Computed values

Within DFT (r2SCAN), BaSnGe (Pnma) is found to have a modulus of rigidity of 17 GPa and a Young's modulus of elasticity of 43 GPa. Within DFT (r2SCAN), KNa2BO3 (Pmmn) is found to have a modulus of rigidity of 19.7 GPa, a Young's modulus of elasticity of 52.7 GPa, a Poisson ratio of 0.34, a mass density of 2.58 g/cc, an inverse volume compressibility of 53.7 GPa and a universal elastic anisotropy index of 3.0. LiMn₂Al (Fm3̄m) was studied in DFT (r2SCAN), where its modulus of rigidity equals 55 GPa and its Young's modulus of elasticity equals 128 GPa. Ti₂TaFe₆AlSi₂ (Immm) was studied in r²SCAN+rVV10, where its modulus of rigidity equals 168 GPa and its Young's modulus of elasticity equals 411 GPa. Within r²SCAN+U, Mn2FeSbO6 (P21/c) is found to have a modulus of rigidity of 86 GPa and a Young's modulus of elasticity of 223 GPa. Within DFT (r2SCAN), Cr₃N₂ (I4/mmm) is found to have a modulus of rigidity of 146 GPa, a Young's modulus of elasticity of 347 GPa, a Poisson ratio of 0.19, a mass density of 6.14 g/cc, an inverse volume compressibility of 187 GPa and a universal elastic anisotropy index of 0.45. Ba₂Sr₂BiSbO (I4mm) was studied in r²SCAN+rVV10, where its modulus of rigidity equals 26.3 GPa, its Young's modulus of elasticity equals 64.9 GPa, its Poisson ratio equals 0.23, its mass density equals 5.69 g/cc, its inverse volume compressibility equals 40.4 GPa and its universal elastic anisotropy index equals 0.37. YNi₄Ge (Cmmm) was studied in DFT (r2SCAN), where its modulus of rigidity equals 72.7 GPa, its Young's modulus of elasticity equals 190 GPa, its Poisson ratio equals 0.30, its mass density equals 7.99 g/cc, its inverse volume compressibility equals 161 GPa and its universal elastic anisotropy index equals 0.19.